First-principles data

LaRuIrP2 [P4/nmm] by r2SCAN → EFG V_zz (La) -1.46 ×10²¹ V/m², asymmetry parameter η of the La EFG tensor 0.00, La quadrupolar coupling constant C_Q (absolute value) 7.30 MHz, highest ν_NQR(La) 1.56 MHz, asymmetry parameter η of the Ru EFG tensor 0.00
ordered Mg0.5Cd0.25Zn0.25O [Cm], (010)-oriented surface, 5.0-Å-thick slab by r2SCAN → E_surf 1.23 J m⁻²
Sc2MgPd9 [P4/mmm] by r2SCAN → ε_2 at 3 eV excluding the intraband (Drude) term 11, ε_2 at 5 eV excluding the intraband (Drude) term 6.5
IrSiTe [P2_1/c] by r2SCAN → E_above_hull 0.0 meV/atom, cohesive energy E_c 5.24 eV/atom, crystal density 9.90 g/cm³, formation energy with SOC -0.528 eV/atom
Nb5S8 [P312] by r2SCAN+rVV10 → DOS at E_F 0.28 per eV per atom
Ba3As2P [P-62m] by r2SCAN+rVV10 shifted to the HSE06 gap → calculated offset of the absorption onset above the band gap 0.72 eV, direct absorption onset at α = 10 μm⁻¹ 1.84 eV, α_direct at λ = 589 nm 17 per μm, ideal solar cell efficiency for a 0.5 μm thick absorber with direct absorption only 16.8 %
ScHfTaO6 [P42nm] by r2SCAN → rms displacement of Sc along c at 298 K 0.058 Å, Sc RMS displacement ⊥ c at 298 K 0.070 Å, rms displacement of Hf along c at 298 K 0.054 Å, Hf RMS displacement ⊥ c at 298 K 0.065 Å, rms displacement of Ta along c at 298 K 0.052 Å, Ta RMS displacement ⊥ c at 298 K 0.059 Å
ScHfN [P-6m2] by LDA → formation energy from the elements -1.53 eV/atom